Calculated properties

- perovskite LaPdO₃(100) surface, 2 O termination above La: r2SCAN perpendicular relaxation of the outermost oxygen atoms away from the slab's central plane -0.27 Å
- Ca3MnGa3Ge2 (space group P-62m), (10-10) surface, 6.0 Å film: HISS magnetic moment per atom 0.47 μ_B/atom